DFT results

[DFT-r2SCAN] CeAu2Si2 (I4/mmm, #139): Ce 5d orbital occupancy per atom = 2.3, centre of gravity of the occupied Ce 5d states with respect to the Fermi energy = -3.02 eV, Ce 4f orbital occupancy per atom = 1.2, centre of gravity of the occupied Ce 4f states with respect to the Fermi energy = -0.37 eV, Au 5d orbital occupancy per atom = 9.6, centre of gravity of the occupied Au 5d states with respect to the Fermi energy = -5.63 eV
[r2SCAN+U] copper manganite (CuMn2O4) (Imma, #74): spin polarization at E_F = 100 %
[r2SCAN+rVV10] Ba2MgBi2 (Cmc21), at 600 K: wavenumber below which modes carry 50% of the heat in a polycrystal with 100 nm grains = 32 1/cm, wavenumber below which modes carry 90% of the heat in a polycrystal with 100 nm grains = 69 1/cm
[r2SCAN with HSE06 band edges] Cd5OS4 (I-4m2, #119), S_{i}: E(2+/+) - E_VBM = 0.34 eV, E_CBM - E(2+/+) = 1.40 eV, E(+/0) - E_VBM = 1.01 eV, E_CBM - E(+/0) = 0.73 eV
[r2SCAN+rVV10] C11H10ClNO3 (P21): theoretical minimum direct band gap = 2.94 eV
[DFT-HSE06] CuHg2BS4 (I-4, #82), Li_{Hg}, multiplicity 2, Wyckoff letter c, fractional position 0, 0.5, 0.25: E(0/-) - E_VBM = 0.03 eV, E_CBM - E(0/-) = 1.23 eV
[DFT-r2SCAN] Na2Hg(CO3)2 (R-3, #148): m_n* parallel to the (001) plane = 0.59 m_0, electron effective mass along [001] = 1.2 m_0
[DFT-PBEsol] BaTiTa2O8 (C2/m, #12): bulk modulus = 44 GPa